Computed values

| crystal | symmetry | case | theory | remark | result |
|---|---|---|---|---|---|
| monoclinic C5H4Cl2Cu3N3 | P21/m | holes in the valence band | r²SCAN+SOC | The undoped crystal's own electrons and holes change the coefficient by 10 μV/K or more up to 10¹⁸ per cm³ at 600 K and up to 10²⁰ at 900 K, and the second set's often at heavier doping and lower temperature too. Those values, of which some even have their sign reversed, hang on the gap, and on giving electrons and holes the same relaxation time. r2SCAN usually makes a gap too narrow. HSE06 gives these bands a gap of 2.11 eV; The holes are so heavy that they may hop rather than move in bands, which the calculation assumes | thermoelectric power (TEP) at 900 K with doping of 1e+18 per cubic centimetre -430 μV/K; thermoelectric power (TEP) at 900 K with doping of 1e+19 per cubic centimetre -191 μV/K; thermoelectric power (TEP) at 900 K with doping of 1e+20 per cubic centimetre 380 μV/K; thermoelectric power (TEP) at 900 K with doping of 1e+21 per cubic centimetre 211 μV/K |
| Sr3Zn3In | C2/m | - | r2SCAN | - | occupation n_3d per Zn atom 10; occupied Zn 3d band center relative to the Fermi level -7.28 eV; occupation n_5s per In atom 1.7; occupied In 5s band center relative to the Fermi level -5.34 eV; occupation n_5p per In atom 3.5; occupied In 5p band center relative to the Fermi level -1.68 eV |
| tetragonal copper zinc gallium telluride (CuZn2GaTe4) | I-42m | (100)-plane biaxial strain: -0.8% | PBEsol | - | energy difference ΔE with respect to the unstrained lattice 0.777 meV atom⁻¹; average in-plane normal stress (+ tensile, − compressive) -0.574 GPa |
| Rb2PaF6 | P42/mnm | - | r2SCAN | - | electron effective mass 0.68 mₑ |
| orthorhombic intermetallic La2Ni5Ga4 | Fmmm | - | r2SCAN | - | G-modulus 38.6 GPa; E 103 GPa; transverse contraction ratio 0.34; mass density 7.64 g/cc; inverse volume compressibility 104 GPa; AU 0.80 |
| Na3Sr2Ca2In3O10 | C2/m | interstitial H | the study of a defect in HSE06 (with r²SCAN's lattice and size correction) | - | H⁺ interstitial formation energy at the valence band edge with respect to gas-phase H2 (HSE06 hybrid functional) -1.66 eV |
| monoclinic rubidium mercury manganese bromide (RbHgMnBr5) | C2/c | - | r²SCAN+U+rVV10 | - | average net Bader charge per Rb atom 0.86 e; average net Bader charge per Hg atom 0.78 e; average net Bader charge per Mn atom 1.31 e; average net Bader charge per Br atom -0.59 e |
| monoclinic intermetallic Li6Mg3Zn | P21/m | - | r2SCAN | - | interband contribution to ε2 at 3 eV 3.5; interband contribution to ε2 at 5 eV 1.2 |